## YRh(BO3)2 (#13)
r2SCAN results
unit-cell volume (20 atoms): 208.2 Å³

## Hf2WGa3 (#166)
LDA results
unit-cell volume (hexagonal axes, Z = 3): 294.4 Å³

## SiBiTe3 (P-31m)
HSE06+D3 results
unit-cell volume: 339.3 Å³
number of atoms in the cell: 10

## Ga2AlSb3 (#157)
r2SCAN results
unit-cell volume: 348.5 Å³
number of formula units Z: 2
volume per atom: 29.04 Å³

## Sc3Hf2ZrIr6 (#65)
PBEsol results
unit-cell volume: 401.5 Å³
number of formula units Z: 2

## TiCu (#166)
PBEsol results
unit-cell volume (hexagonal axes, 6 atoms): 82.91 Å³

## Bi3V16O32 (P1)
r2SCAN+U results
unit-cell volume: 582.9 Å³
number of formula units Z: 1

## Na2ZnSiSe4 (#121)
MACE-MPA-0 (machine-learned potential) results
unit-cell volume: 379.9 Å³
number of formula units Z: 2

## RbInTe2 (I4/mcm)
PBEsol results
unit-cell volume (16 atoms): 565.5 Å³

## TiGe (#194)
r2SCAN results
unit-cell volume (Z = 2): 85.57 Å³
volume per atom: 21.39 Å³

## ScCo2 (#194)
PBE results
unit-cell volume (Z = 4): 163.7 Å³
volume per atom: 13.64 Å³

## La6Ag5Zn (#71)
r2SCAN results
unit-cell volume (Z = 2): 662.4 Å³
volume per atom: 27.60 Å³

## Cs5CuAs2 (#166)
PBEsol results
unit-cell volume (hexagonal axes): 888.9 Å³
number of formula units Z: 3

## cotunnite-type SnCl2 (Pnma)
r2SCAN+rVV10 results
unit-cell volume: 322.9 Å³
number of formula units Z: 4
volume per atom: 26.91 Å³

## MnNi2 (P-3m1)
PBE results
unit-cell volume (Z = 1): 32.31 Å³

## MnFeAu4Ga2 (#123)
MACE-MPA-0 (machine-learned potential) results
remark: doubtful: it relaxed to a cell whose proportions differ from the given one's by over 8%
unit-cell volume (8 atoms): 131.2 Å³

## CeNi4Pb (Cmmm)
MACE-MPA-0 (machine-learned potential) results
unit-cell volume (Z = 2): 194.8 Å³

## CdMnO3 (Pnma)
PBE results
unit-cell volume (20 atoms): 210.0 Å³
volume per atom: 10.50 Å³

## Ti3Ni4Al2 (#139)
r2SCAN results
unit-cell volume: 235.1 Å³
number of formula units Z: 2

## orthorhombic AgCNS (Pnnm)
PET-MAD-S 1.6 (machine-learned potential) results
unit-cell volume (Z = 4): 324.1 Å³

## Sn3Si6C (#44)
HSE06 results
unit-cell volume (Z = 2): 432.9 Å³
volume per atom: 21.64 Å³

## NiAs-type MgTe (P63/mmc)
SevenNet-l3i5+D3(BJ) (machine-learned potential) results
unit-cell volume (Z = 2): 101.8 Å³
volume per atom: 25.45 Å³

## Cs2PoAt6 (#225)
PBEsol results
unit-cell volume (Z = 4): 1711 Å³
volume per atom: 47.54 Å³

## Ta2CrMn2Co (#12)
SevenNet-0 (machine-learned potential) results
unit-cell volume (12 atoms): 158.8 Å³